WC gives ordered Cs₀.₂₅Rb₀.₇₅Te [Pm] (remark: doubtful: it includes the strain energy of another functional's geometry) a ΔE_mix vs. Pbam CsTe and Pbam RbTe of 3.738 meV per atom.